First-principles data

| compound | symmetry | method | calculated E_g^dir [eV] |
|---|---|---|---|
| YOI | R-3m | DFT (LDA) | 2.233 |